First-principles data

1. triclinic SrCu₂TiO₄ [P1̄]: HSE06 net magnetic moment 0.00 μB per formula unit
2. orthorhombic Cs₂Li₃GaO₄ [Ibam]: r²SCAN net magnetic moment 0.00 μB per formula unit
3. monoclinic Co₄Pt₄NiRh₅ [Pm]: r²SCAN (remark: another spin order may be lower) net magnetic moment 13.35 μB per formula unit
4. Ba3CoON2 [P4/mmm]: r²SCAN net magnetic moment 0.00 μB per formula unit
5. hexagonal U₂Fe₃Al [P6₃/mmc]: PBEsol (remark: doubtful; another spin order may be lower) net magnetic moment 1.43 μB per formula unit
6. monoclinic CsRbSn₂I₆ [Pm]: HSEsol net magnetic moment 0.00 μB per formula unit
7. high quartz (SiO₂): r²SCAN net magnetic moment 0.00 μB per formula unit
8. tetragonal Sc₂Ni₃ [I4/mmm]: r²SCAN net magnetic moment 0.00 μB per formula unit
9. tetragonal YCo₄Ga₈ [I4/mmm]: r²SCAN (remark: the magnetic order is undecided) net magnetic moment 0.00 μB per formula unit
10. monoclinic V₂NbMoO₈ [Pm]: PBEsol (remark: another spin order may be lower) net magnetic moment 3.53 μB per formula unit
11. pyrochlore Pb₄Ru₄O₁₃: r²SCAN+rVV10 net magnetic moment 0.00 μB per formula unit
12. GaSi2As [R3m]: r²SCAN net magnetic moment 0.00 μB per formula unit
13. tetragonal Ti₂MnFe [P4/mmm]: r²SCAN net magnetic moment 1.57 μB per formula unit
14. Mn2CoZn [P4mm]: r²SCAN net magnetic moment 8.80 μB per formula unit
15. orthorhombic CsCuZrS₃ [Cmcm]: r²SCAN+rVV10 net magnetic moment 0.00 μB per formula unit
16. monoclinic FeCo₂Ni [C2/m]: PBEsol (remark: another spin order may be lower) net magnetic moment 6.54 μB per formula unit
17. orthorhombic MnCoB₂ [Pmn2₁]: r²SCAN net magnetic moment 0.00 μB per formula unit
18. trigonal VPt₃Se₅Te₃ [P3m1]: optB88-vdW (remark: another spin order may be lower) net magnetic moment 1.54 μB per formula unit
19. monoclinic SnMo₅O₈ [P2₁/c]: r²SCAN+U net magnetic moment 0.00 μB per formula unit
20. orthorhombic ReFe₂Si₇ [Cmcm]: PBE net magnetic moment 0.00 μB per formula unit
21. SbCl3 [P63/m]: r²SCAN+rVV10 net magnetic moment 0.00 μB per formula unit
22. tetragonal Ra₂BaTiO₅ [P4/mmm]: r²SCAN net magnetic moment 0.00 μB per formula unit
23. Cu3Au-type Ni₃In: WC net magnetic moment 0.66 μB per formula unit
24. Y2MnIr4As3 [P-4m2]: MGGAC (remark: not the ground state) net magnetic moment 3.46 μB per formula unit
25. trigonal BaMnZnF₆ [P312]: HSE06 net magnetic moment 5.00 μB per formula unit
26. orthorhombic Fe₃Co₂Pt₄Ni [Pmm2]: HSE06 (remark: another spin order may be lower) net magnetic moment 16.08 μB per formula unit
27. monoclinic NiOF₃ [C2/m]: r²SCAN (remark: another spin order may be lower) net magnetic moment 2.0 μB per formula unit
28. CoNiCu3 [Cm]: LDA (remark: another spin order may be lower) net magnetic moment 1.95 μB per formula unit
29. B2 EuCd: r²SCAN net magnetic moment 0.00 μB per formula unit
30. monoclinic Co₃Se₄ [C2/m]: WC net magnetic moment 0.10 μB per formula unit
31. tetragonal VNiRhPd [I4̄m2]: r²SCAN net magnetic moment 0.2 μB per formula unit
32. monoclinic K₃Hg₂IrO₆ [C2/m]: r²SCAN net magnetic moment 0.00 μB per formula unit